Computed values

## bismuth oxyiodate (BiO(IO3)) [Pca2_1], point defect S_O, Wyckoff position 4a at (0.15, 0.7, 0.23), chemical potentials set by the host's decomposition phases
r2SCAN+rVV10 with HSE06 band edges results
remark: further charges may be stable
formation energy for EF in the middle of the band gap: 8.34 eV